Computed values

Q: What does DFT (r2SCAN) give for Ag3CuRu2 [Amm2]?
A: The first-shell Ru bond distance (max.) is 2.963 Å.

Task: estimate the hybrid DFT (HSE06) result for FeGa12Ru3 [Amm2].
Answer: first-shell Ru bond distance (max.) 2.876 Å